compound  space group  functional  remark  net magnetic moment per formula unit [μB]
PbBiO2Br  Cmcm  vdW-DF3-opt2  -  0.00
orthorhombic LiAl(CN2)2  #60  B3LYP  -  0.00
orthorhombic RbLiCl2  #63  r2SCAN+rVV10  -  0.00
orthorhombic CsUAuTe3  #63  TM  other calculations of this phase find no net moment  2.00
cubic Au2MnIn  #225  DFT-PBE  -  4.03
NdCoGa  Pnma  DFT-r2SCAN  4f moments left out  0.00
tetragonal AcBiPo  #139  DFT-r2SCAN  -  0.00
tetragonal Tc5Ge2As5  #118  r2SCAN+rVV10  -  1.94
monoclinic Bi2RuO5  #14  DFT-r2SCAN  -  0.00
ScTiN2  I41/amd  DFT-r2SCAN  -  0.00
Cr3AuGe6  C2/m  DFT-PBE  -  0.00
rhombohedral Y4ThN5  #166  DFT-r2SCAN  -  0.00
monoclinic NbWCo2  #12  DFT-r2SCAN  -  0.00
rhombohedral CaMg2Ga2P4  #166  DFT-r2SCAN  -  0.00
hexagonal Cs6AuO2Br  #187  DFT-r2SCAN  -  0.00
CrAl  Pm-3m  OFR2  not the ground state  2.70
hexagonal Cd2MnS3  #186  LDA+U  not the ground state  5.00
orthorhombic ErHgIn2  #63  r2SCAN+rVV10  4f moments left out  0.00
trigonal CoAg2Al  #156  DFT-PBEsol  doubtful; another spin order may be lower  1.07
cubic VInF3  #221  DFT-r2SCAN  -  0.00
cubic SrMnIn3  #221  AK13  -  0.00
monoclinic Sr3P2  #12  r2SCAN+rVV10  -  0.00
rhombohedral Si3Br7  #148  r2SCAN+D4  -  0.00
OsSeS  Pca21  DFT-r2SCAN  -  0.00
β-SrCN2  -  r2SCAN+rVV10  -  0.00
tetragonal CoNiCuAl3  #99  DFT-PBEsol  -  0.35
tetragonal MnNi6Pt  #123  DFT-r2SCAN  another spin order may be lower  2.42
Cu3TaSe2S2  Cmm2  DFT-HSE06  -  0.00
orthorhombic Tl5CrO4  #59  DFT-r2SCAN  -  0.00
triclinic MgTi2O2(PO4)2  #2  DFT-r2SCAN  -  0.00
orthorhombic Ru4CoNiAl6  #65  DFT-r2SCAN  another spin order may be lower  0.72
tetragonal CsMo4N5  #123  DFT-r2SCAN  -  0.00